DFT results

- Ag2InAlTe4 (I-4): r²SCAN+rVV10 linear strain along a (%) per 1% increase in volume 0.33, Δc/c (%) per 1% ΔV/V 0.34
- tetragonal Heusler Rh2CoSb: r²SCAN linear strain along a (%) per 1% increase in volume 0.37, Δc/c (%) per 1% ΔV/V 0.25
- RbBiS2 (R-3m): r²SCAN+rVV10 linear strain along a (%) per 1% increase in volume 0.33, Δc/c (%) per 1% ΔV/V 0.33
- Sr2NI (strontium nitride iodide) (R-3m): r²SCAN+rVV10 linear strain along a (%) per 1% increase in volume 0.32, Δc/c (%) per 1% ΔV/V 0.37
- TlAlMo2O8 (thallium aluminum molybdate) (P-3m1): r²SCAN linear strain along a (%) per 1% increase in volume 0.09, Δc/c (%) per 1% ΔV/V 0.82
- CaBiO3 (R3): r²SCAN linear strain along a (%) per 1% increase in volume 0.22, Δc/c (%) per 1% ΔV/V 0.56
- MgZn2O3 (Imm2): r²SCAN linear strain along a (%) per 1% increase in volume 0.32, percent change in lattice parameter b per 1% change in volume 0.33, Δc/c (%) per 1% ΔV/V 0.36
- Ni3RhAl4 (P4/mmm): r²SCAN linear strain along a (%) per 1% increase in volume 0.33, Δc/c (%) per 1% ΔV/V 0.33
- La2SiO4(CO3) (P-1): r²SCAN linear strain along a (%) per 1% increase in volume 0.37, percent change in lattice parameter b per 1% change in volume 0.26, Δc/c (%) per 1% ΔV/V 0.34